Computed values

ScNiPtZn (I-4m2) | r2SCAN meta-GGA | width of the hyperbolic frequency range 0.00 eV | average imaginary part of the interband relative permittivity (800–2500 nm) 31